First-principles data

According to full matrix elements in PBEsol, on HSE06's bands, molybdenum diselenide (space group R3m, rhombohedral) has a hole mobility μ_h (full matrix elements) of 230 cm²/Vs.

At the full matrix elements in PBEsol, on HSE06's bands level, HgCdBe2Te4 (space group I-42m, tetragonal) (carriers: holes) shows a hole mobility μ_h (full matrix elements) of 340 cm²/Vs.